Computed values

Formula  Theory  Remark  Phonon entropy at 300 K [k_B per atom]  ZPE [meV per atom]
amorphous Al2O3-B2O3 (50 mol% B2O3, balance Al2O3)  r2SCAN+rVV10  a learned potential made the glass  1.53  111
amorphous HfO2-Al2O3-TiO2 (molar ratio 75.3:12.4:12.4)  r2SCAN+rVV10  a learned potential made the glass  2.21  73.1
amorphous Fe62B33W5  r²SCAN  a learned potential made the glass  2.69  56.3
amorphous Fe73B15Ta12  r²SCAN  a learned potential made the glass  3.31  43.9
amorphous Hf53Lu47 oxide  r2SCAN+rVV10  a learned potential made the glass  2.65  62.8
amorphous Al2O3-HfO2-ZrO2-SiO2 (molar ratio 60:16:16:8)  r2SCAN+rVV10  a learned potential made the glass  1.74  86.9
amorphous Si0.68H0.32 (1.885 g/cm3)  r2SCAN+rVV10  a learned potential made the glass; the alloy has partly unmixed  1.98  106
amorphous Si0.53Al0.47O0.9N0.58  r2SCAN+rVV10  a learned potential made the glass  1.46  101
amorphous Al2O3-ZrO2-TiO2 (molar ratio 60:32:8)  r2SCAN+rVV10  a learned potential made the glass  1.73  85.3
amorphous Se39Sb31Ge23P7  r2SCAN+rVV10  a learned potential made the glass  4.99  25.5
amorphous B50Y32Al18 oxynitride with 20% N  r2SCAN+rVV10  a learned potential made the glass  1.80  102
amorphous Pd80Si20  r²SCAN  a learned potential made the glass  4.33  30.5
amorphous HfO2-Y2O3-Al2O3 (molar ratio 71:23.2:5.8)  r2SCAN+rVV10  a learned potential made the glass  2.44  66.4
amorphous Se56Ge27Te17  r2SCAN+rVV10  a learned potential made the glass  5.04  26.6
amorphous Se58Sb42  r2SCAN+rVV10  a learned potential made the glass  5.46  21.5
amorphous SiO2-GeO2 (45 mol% GeO2, balance SiO2)  r2SCAN+rVV10  a learned potential made the glass; the cells have voids  1.98  93.3